Compound  Symmetry  Functional  Remark  Magnetic moment per formula unit [μB]
ZnTiF6  Fm-3m, no. 225  r²SCAN  -  0.00
LiNiH3  Pm-3m, no. 221  r²SCAN  -  0.00
Y3Co4B4N3  I4/mmm, no. 139  GGA-PBE  -  0.00
Ti2VSi2  P4/mbm, no. 127  GGA-PBEsol  -  0.00
VMoCl6  P-31m  RPBE  another spin order may be lower  3.88
CaY2PuN4  P2/m  r²SCAN  -  4.0
ThRu2Al10  Cmcm, no. 63  r²SCAN  -  0.00
NaCa3Zr4N8  R-3m, no. 166  GGA-PBEsol  -  0.00
Pb2MgO5  Cmcm, no. 63  r²SCAN  -  0.00
RbNa2V3O9  P-1, no. 2  r²SCAN  -  0.00
NiGeIrO6  P-31c, no. 163  r2SCAN+U  -  0.00
HfZrRu2H6  Amm2, no. 38  r²SCAN  -  0.00
Ba3P2Se8  P-3m1, no. 164  r2SCAN+rVV10  -  0.00
Sr2NH  R-3m  HSE  -  0.00
LaRh3Si2  P6/mmm  r²SCAN  -  0.00
CoPt  P-3m1, no. 164  r²SCAN  other calculations of this phase find no net moment  2.30